Computed values

When gallium-site silicon in GaAl$_2$BAs$_4$ [Pmm2, No. 25] (1 out of 4) is calculated with PET-OMat-S (machine-learned potential), the substitution energy is 1.03 eV.

When KAuF$_6$ [R$\bar{3}$m, No. 166] is calculated with DFT (r2SCAN), the Au–F nearest-neighbor distance is 1.91 angstrom and the K–F nearest-neighbor distance is 2.86 angstrom.

When a dilute Ir solute in FeB-type TiSi [Pnma] is calculated with DFT (r2SCAN) (remark: it replaces Si), the solution energy E$_{sol}$ at solute saturation is 1.74 eV and the ΔV on adding the solute is 6.5 Å³ per solute atom.

When YRh$_3$Zn$_2$ [P6/mmm, No. 191] is calculated with DFT (r2SCAN), the magnitude of the Zn quadrupole coupling constant is 21.1 MHz and the highest pure quadrupole resonance frequency of zinc is 6.33 MHz.

When CaIrSn [Pnma, No. 62] is calculated with DFT (r2SCAN), the average Bader volume of Ca is 13.5 Å3, the average Bader volume of Ir is 29.5 Å3 and the average Bader volume of Sn is 22.2 Å3.

When Y3PtGa3Ge2 [P-62m] is calculated with DFT (r2SCAN), the incompressibility is 90 GPa.

We ran r2SCAN+rVV10 on Heusler MgNi$_2$In [Fm$\bar{3}$m, No. 225] and found that its E$_f$ is -0.18 eV/atom.

We ran r2SCAN+U on the NiNb$_2$O$_6$ (100) surface [P4$_2$/mnm, No. 136] (terminated by 3 O, with NiNb$_2$ beneath) and found that its energy of filled surface states above the top of the valence band is 0.29 eV and its half the trace of the surface stress tensor (tensile positive) is -0.2 N/m.